| Formula | Space group | Case | Functional | Result |
|---|---|---|---|---|
| Mg2HgCdSe4 | I-42m, No. 121 | - | r2SCAN+rVV10 | heat capacity Cv at 50 K 77.6 J/(mol K); heat capacity Cv at 100 K 133.6 J/(mol K); heat capacity Cv at 200 K 176.0 J/(mol K); heat capacity Cv at 298 K 188.0 J/(mol K); heat capacity Cv at 600 K 196.8 J/(mol K); heat capacity Cv at 1000 K 198.4 J/(mol K) |
| HfAlNbN3 | P-3m1, No. 164 | P-3m1 order with 0% unlike pairs | PBEsol+DMFT | electronic specific heat coefficient Cel/T 4.476 mJ/(mol K²) |
| La8P3SeS4 | R-3m, No. 166 | - | r2SCAN+rVV10 | energy above the convex hull 6 meV/atom; E_coh 5.96 eV atom⁻¹; DOS at the Fermi level 0.34 per eV per atom; unenhanced Sommerfeld coefficient γ 12.8 mJ/(mol K²); mass per unit volume 5.53 g/cm3 |
| Mg3HgTe4 | P-43m, No. 215 | - | DFT (r2SCAN) | mode-averaged Grüneisen parameter at T = 300 K 0.575; constant-pressure heat capacity (Cp) at 300 K 190.24 J/(mol K); entropy at 298.15 K 333.68 J/(mol K) |
| Sr3CoON2 | P4/mmm, No. 123 | - | DFT (r2SCAN) | S_vib at 50 K 14.7 J/(mol K); S_vib at 100 K 58.1 J/(mol K); S_vib at 200 K 136.5 J/(mol K); S_vib at 298 K 193.9 J/(mol K); S_vib at 600 K 306.6 J/(mol K); S_vib at 1000 K 393.4 J/(mol K) |
| Bi2Cu3O8 | P2_1/c, No. 14 | - | DFT (r2SCAN) | energy above the convex hull 93 meV/atom; E_coh 3.79 eV atom⁻¹; DOS at the Fermi level 0.33 per eV per atom; unenhanced Sommerfeld coefficient γ 10.1 mJ/(mol K²); mass per unit volume 7.45 g/cm3; formation energy per atom including spin-orbit coupling -0.719 eV atom⁻¹ |
| La5Zn5Ga2 | C2/m, No. 12 | - | DFT (r2SCAN) | energy above the convex hull 94 meV/atom; E_coh 3.12 eV atom⁻¹; DOS at the Fermi level 0.84 per eV per atom; unenhanced Sommerfeld coefficient γ 23.8 mJ/(mol K²); mass per unit volume 6.28 g/cm3 |
| Hf2MoSi2 | P4/mbm, No. 127 | - | PBEsol+DMFT | electronic specific heat coefficient Cel/T 3.470 mJ/(mol K²) |
| ScV3Ru4 | P4/mmm, No. 123 | - | PBEsol+DMFT | electronic specific heat coefficient Cel/T 24.576 mJ/(mol K²) |
| ZnAlB | P3m1, No. 156 | - | DFT (r2SCAN) | energy above the convex hull 68 meV/atom; E_coh 3.72 eV atom⁻¹; DOS at the Fermi level 0.18 per eV per atom; unenhanced Sommerfeld coefficient γ 1.32 mJ/(mol K²); mass per unit volume 4.63 g/cm3 |
| Ta5N6 | P63/mcm | - | DFT (r2SCAN) | energy above the convex hull 18 meV/atom; E_coh 7.54 eV atom⁻¹; DOS at the Fermi level 0.35 per eV per atom; unenhanced Sommerfeld coefficient γ 9.1 mJ/(mol K²); mass per unit volume 13.53 g/cm3; formation energy per atom including spin-orbit coupling -1.301 eV atom⁻¹ |
| RbLiNpCl6 | P-31c | - | r2SCAN+rVV10 | heat capacity Cv at 50 K 96.3 J/(mol K); heat capacity Cv at 100 K 155.7 J/(mol K); heat capacity Cv at 200 K 200.7 J/(mol K); heat capacity Cv at 298 K 212.4 J/(mol K); heat capacity Cv at 600 K 221.4 J/(mol K); heat capacity Cv at 1000 K 223.2 J/(mol K) |
| BaPdS2 | Cmcm, No. 63 | - | r2SCAN+rVV10 | heat capacity Cv at 50 K 33.6 J/(mol K); heat capacity Cv at 100 K 61.6 J/(mol K); heat capacity Cv at 200 K 85.6 J/(mol K); heat capacity Cv at 298 K 92.8 J/(mol K); heat capacity Cv at 600 K 98.0 J/(mol K); heat capacity Cv at 1000 K 99.2 J/(mol K) |
| TiMn2B4 | Immm, No. 71 | - | DFT (r2SCAN) | energy above the convex hull 31 meV/atom; E_coh 5.84 eV atom⁻¹; DOS at the Fermi level 0.26 per eV per atom; unenhanced Sommerfeld coefficient γ 4.34 mJ/(mol K²); mass per unit volume 5.61 g/cm3 |
| Ti6ZnBi2 | P-62m, No. 189 | - | PBEsol+DMFT | electronic specific heat coefficient Cel/T 20.610 mJ/(mol K²) |
| SrCaCuSi3 | Fmmm, No. 69 | - | DFT (r2SCAN) | energy above the convex hull 14 meV/atom; E_coh 4.17 eV atom⁻¹; DOS at the Fermi level 0.13 per eV per atom; unenhanced Sommerfeld coefficient γ 1.86 mJ/(mol K²); mass per unit volume 3.55 g/cm3 |